1. Ac<sub>4</sub>GaSi<sub>3</sub> [Pmm2]: r²SCAN unit cell volume (8 atoms) 234.2 Å³
2. RbAg<sub>2</sub>TlSe<sub>2</sub> [Pmma]: PET-MAD-S 1.6 (machine-learned potential) unit cell volume 338.6 Å³, number of atoms in the cell 12
3. BaCa<sub>3</sub>Sn<sub>2</sub>Sb<sub>4</sub> [C2]: r²SCAN unit cell volume 627.5 Å³, number of formula units Z 2
4. GeSi<sub>5</sub> [P3m1]: r²SCAN unit cell volume 123.2 Å³, number of formula units Z 1
5. LaRhGe [P2<sub>1</sub>/c]: r²SCAN unit cell volume (Z = 4) 262.7 Å³
6. YCd<sub>4</sub>O(BO<sub>3</sub>)<sub>3</sub> [Cm]: r²SCAN unit cell volume (36 atoms) 428.4 Å³, volume per atom 11.90 Å³
7. Sc<sub>6</sub>ZnIn<sub>3</sub> [P2<sub>1</sub>/m]: r²SCAN unit cell volume 440.4 Å³, number of atoms in the cell 20
8. KZrF<sub>5</sub> [I-4m2]: r²SCAN unit cell volume (Z = 2) 295.7 Å³
9. K<sub>2</sub>RbAuBr<sub>2</sub> [Imm2]: r²SCAN unit cell volume 459.4 Å³, number of formula units Z 2, volume per atom 38.28 Å³
10. Ca<sub>3</sub>Ag<sub>2</sub>Zn<sub>7</sub> [R-3m]: SevenNet-0 (machine-learned potential) unit cell volume (hexagonal axes, Z = 3) 708.7 Å³
11. Zr<sub>2</sub>V<sub>2</sub>CuAg<sub>3</sub>Ga<sub>8</sub> [Fmm2]: HSE (remark: doubtful: the cells may be in different spin or electronic states, so their differences needn't come from the stated change) unit cell volume 1082 Å³, number of formula units Z 4
12. NdScO3 [Pnma]: GGA-PBE unit cell volume 263.8 Å³, number of atoms in the cell 20